DFT results

## platinum boride Pt3B [P6322, no. 182]
DFT (r2SCAN) results
cell volume (8 atoms): 109.2 Å³

## Li2SrSi [Pmmn]
DFT (r2SCAN) results
unit cell volume: 181.8 Å³
number of atoms in the cell: 8

## cadmium zinc fluoride CdZnF4 [Cmmm, no. 65]
PBE+U results
cell volume V: 167.6 Å³
number of formula units Z: 2
volume per atom: 13.97 Å³

## potassium barium strontium bromide K2BaSrBr6 [P21/c, no. 14]
r2SCAN+rVV10 results
volume of the conventional unit cell: 746.6 Å³
number of formula units Z: 2

## RbNaHgF6 [P312]
hybrid DFT (HSE06) results
unit cell volume: 178.9 Å³
number of atoms in the cell: 9

## B2 AlCo [Pm-3m, no. 221]
DFT (PBEsol) results
unit cell volume (2 atoms): 22.67 Å³
volume per atom: 11.33 Å³

## MgZnSSe [P63mc]
DFT (r2SCAN) results
cell volume V (8 atoms): 181.7 Å³

## La2NiAlO6 [P4/mmm]
DFT (PBEsol) results
unit cell volume (Z = 1): 107.7 Å³

## WMoSe4 [Cmm2]
SCAN+rVV10 results
cell volume (12 atoms): 251.8 Å³

## Hf-Cu-Ag compound Hf6CuAg5 [Cmm2, no. 35]
PET-OMat-S (machine-learned potential) results
unit cell volume (24 atoms): 461.2 Å³

## LiSrAs [P63/mmc]
DFT (LDA) results
unit-cell volume: 133.7 Å³
number of formula units Z: 2

## Rh-Bi compound RhBi [P4/nmm, no. 129]
optB86b-vdW results
cell volume (Z = 2): 100.4 Å³

## Cs2MgH2F2 [I4/mmm]
PET-MAD-S 1.6 (machine-learned potential) results
volume of the conventional unit cell (14 atoms): 263.1 Å³
volume per atom: 18.80 Å³

## RbTaO3 (rubidium tantalate) [Pm-3m, no. 221]
HSEsol results
unit-cell volume: 63.95 Å³
number of formula units Z: 1
volume per atom: 12.79 Å³

## LaAuSn [F-43m]
DFT (PBE) results
cell volume (Z = 4): 342.8 Å³
volume per atom: 28.57 Å³

## gallium aluminum antimonide GaAl5Sb6 [Pm, no. 6]
PET-OMAD-S (machine-learned potential) results
cell volume V: 348.5 Å³
number of formula units Z: 1
volume per atom: 29.04 Å³

## GaAlNP [R3m, no. 160]
DFT (PBE) results
conventional cell volume (hexagonal axes, 12 atoms): 191.3 Å³

## ordered W0.375Mo0.625 [P4/mmm, no. 123]
optB88-vdW results
conventional cell volume: 127.5 Å³
number of atoms in the cell: 8

## NaMg2AlSeS3 [Cm, no. 8]
DFT (LDA) results
volume of the conventional unit cell (Z = 2): 361.5 Å³

## titanium vanadium carbide Ti2V2C3 [C2/m, no. 12]
DFT (r2SCAN) results
cell volume: 151.4 Å³
number of atoms in the cell: 14

## gadolinium rhodium chloride GdRhCl6 [C2, no. 5]
r2SCAN+rVV10 results
unit cell volume: 407.2 Å³
number of atoms in the cell: 16
volume per atom: 25.45 Å³

## GeSb2Te4 [R3m]
DFT (LDA) results
volume of the conventional unit cell (hexagonal axes, 21 atoms): 625.5 Å³

## CsCl-type MgTl
DFT (LDA) results
cell volume: 45.39 Å³
number of atoms in the cell: 2

## scandium sulfide Sc5S6 [C2/m, no. 12]
DFT (PBEsol) results
unit-cell volume: 402.6 Å³
number of formula units Z: 2